Computed values

DFT-r2SCAN run on Li2Ca3Al (P-3m1) finished: plasma frequency = 2.58 eV, rms Fermi velocity = 3.37 ×10⁵ m/s, resistivity times mean free path = 27.1 ×10⁻¹⁶ Ω m², lowest plasma frequency = 2.52 eV, highest plasma frequency = 2.69 eV, resistivity times mean free path along best axis = 25.1 ×10⁻¹⁶ Ω m²
r²SCAN+rVV10 run on film of P6_3/mmc ruthenium(10-10) on P6/mmm yttrium disilicide (10-11), fit 2 finished: work of separation = 4.14 J/m², shortest distance across = 2.35 Å, contact potential = 0.711 eV
DFT-r2SCAN run on ZrTiSbP (P6_3mc) finished: field gradient Vzz (P) = 0.71 ×10²¹ V/m², field gradient's asymmetry (P) = 0.00
DFT-r2SCAN run on (010)-oriented Sc3ReO surface (Cmcm) finished: surface energy = 1.3 J/m2
DFT-HSE06 run on Y5ScGa2O2 (Amm2), shear strain of +3% between the [010] and [100] directions finished: calculated band gap = 0.0 eV
HSE03 run on AuRh3 (P-6m2), at the lattice parameters of IrRh3 finished: density of states within about 0.2 eV of the Fermi level = 1.283 states/eV per atom, mean Fermi velocity = 3.689 10⁵ m/s
DFT-r2SCAN run on Sr2YTaO6 (P2_1/c) finished: mean Bader charge (Sr) = 1.62 e, mean Bader charge (Y) = 2.21 e, mean Bader charge (Ta) = 3.01 e, mean Bader charge (O) = -1.41 e
DFT-r2SCAN run on ZrPtCuZn (F-43m) finished: nearest neighbours (Pt–Zn) = 2.73 Å, nearest neighbours (Zr–Cu) = 2.73 Å
DFT-r2SCAN run on CaLa2Rh2 (P4/mbm) finished: states at the Fermi level per eV per atom of its element (Ca 3d) = 0.28, states at the Fermi level per eV per atom of its element (La 5d) = 0.49, states at the Fermi level per eV per atom of its element (La 4f) = 0.039, states at the Fermi level per eV per atom of its element (Rh 4d) = 0.25
DFT-r2SCAN run on MgCr2Al10 (Cmcm) finished: site moments (Mg) = -0.09 μB, site moments (Cr) = 2.48 μB
r²SCANh run on ZnTa2O6 (P4_22_12) finished: calculated least direct gap = 4.51 eV, calculated band gap with spin-orbit coupling = 4.33 eV, density = 8.10 g/cm³, energy above competing phases = 45 meV/atom [observed: ZnTa2O6 (Pbcn): band gap 4.36 eV]
r²SCAN+rVV10 run on La4Sb3N2 (C2/m) finished: resistivity times mean free path along worst axis = 74.5 ×10⁻¹⁶ Ω m²
HSE06 + SOC run on stannite Cu2ZnSiTe4 (I-42m), electrons finished: Seebeck coefficient at 300 K (doping 1e+18 per cm³) = -371 μV/K, Seebeck coefficient at 300 K (doping 1e+19 per cm³) = -187 μV/K, Seebeck coefficient at 300 K (doping 1e+20 per cm³) = -64 μV/K
PET-OMat-S+D3(BJ) (machine-learned potential) run on C14H14N4O6 (P-1), at 3 GPa finished: lowest optical phonon at the zone centre (negative if imaginary) = 68.62 cm⁻¹
CHGNet 0.3.0+D3(BJ) (machine-learned potential) run on KSc2FeO6 (R-3) finished: lowest optical phonon at the zone centre (negative if imaginary) = 39.47 cm⁻¹
DFT-r2SCAN run on (0001)-oriented Sc2ZrO surface (P6_3/mmc), outermost layer half a layer of O, subsurface Sc finished: outer atoms move out from slab middle (O) = -0.32 Å
DFT-r2SCAN run on LiPrGe2 (Pnma) finished: shear modulus = 45.1 GPa, Young's modulus = 108 GPa, Poisson ratio = 0.20, density = 5.79 g/cm³, hydrostatic bulk modulus = 57.4 GPa, universal anisotropy index = 0.65
DFT-r2SCAN run on Ti8C5 (R-3m) (remark: metallic, and in good metals electrons carry most of the heat) finished: electronic thermal conductivity by Wiedemann Franz at 300 K = 17 W/(m K), bulk over shear modulus = 2.28, longitudinal sound speed = 7.50 km/s, transverse sound speed = 3.95 km/s, mean sound speed = 4.41 km/s, Debye temperature = 569 K, minimum lattice thermal conductivity = 1.6 W/(m K)
DFT-r2SCAN run on La2Ni2Ga3Sn (Cmmm) finished: formation energy = -0.7 eV/atom
DFT-PBEsol run on GeF3 (Fm-3m) finished: lowest optical phonon at the zone centre (negative if imaginary) = -43.90 cm⁻¹, mean electronic relative permittivity = 2.591, long-wavelength refractive index (mean over directions) = 1.610, birefringence (extraordinary less ordinary index) = 0.000
r²SCAN shifted to the HSE06 gap run on TmScO2Se (P2_1/m) finished: refractive index at long wavelengths = 2.29, electronic permittivity = 5.22, refractive index at 589 nm = 2.38, birefringence at long wavelengths = 0.147, birefringence at 589 nm = 0.181, Abbe number = 18
DFT-r2SCAN run on Ni5CoPd3Pt (Pmm2) finished: volume = 13 Å³/atom
DFT-r2SCAN run on (20-1)-oriented Y6Co3Ni surface (Cm) finished: surface energy = 1.0 J/m2
DFT-r2SCAN run on Ac2NHTe (I-4m2) finished: calculated least direct gap with spin-orbit coupling = 1.04 eV
DFT-r2SCAN run on ScTi2Pt3 (P2/m) finished: states at Fermi level with spin-orbit coupling = 0.57 per eV per atom, cohesive energy with spin-orbit coupling = 5.83 eV/atom
MACE-MPA-0 (machine-learned potential) run on W2InGaO8 (Imm2), at 1.5 GPa finished: lowest optical phonon at the zone centre (negative if imaginary) = 75.86 cm⁻¹
DFT-PBEsol run on ScO2 (P-1), +2% uniaxial strain along [001] (remark: without LO-TO splitting) finished: highest zone-center phonon = 1046 cm-1
r²SCAN+rVV10 run on C2H4N4 (Cc) finished: formation energy = 0.0 eV/atom
Tersoff (force field) run on BeO (Pm-3n), external pressure of 10 GPa finished: lowest optical phonon at the zone centre (negative if imaginary) = -152.7 cm⁻¹
r²SCAN + SOC run on Te2Se (P6_3mc) (remark: The undoped crystal's own electrons and holes change the coefficient by 10 μV/K or more up to 10¹⁹ per cm³ at 600 K and up to 10²⁰ at 900 K, and the second set's often at heavier doping and lower temperature too. Those values, of which some even have their sign reversed, hang on the gap, and on giving electrons and holes the same relaxation time. r2SCAN usually makes a gap too narrow. HSE06 gives these bands a gap of 0.41 eV) finished: undoped Seebeck coefficient (300 K) = -58 μV/K, undoped Seebeck coefficient (600 K) = -41 μV/K, undoped Seebeck coefficient (900 K) = -34 μV/K
r²SCAN with HSE06 band edges run on Mg2Ge3O8 (C2/m), F dopant on an O site, lattice site 8j, frac. coords. 0.11 0.23 0.87, grown under conditions where the defect forms most readily finished: formation energy with Fermi level at valence band top (charge +1) = -2.42 eV, formation energy with Fermi level at valence band top (charge -1) = 7.17 eV
DFT-r2SCAN run on LaPt3Al2 (P6/mmm) finished: unscreened plasma energy of free electrons = 5.75 eV, least unscreened plasma energy over polarisations = 3.74 eV, lowest plasmon = 12.30 eV, plasmonic quality −ε1/ε2 at 633 nm = 0.31, sunlight absorbed by an opaque piece = 39 %, daylight through a 10 nm film = 39 %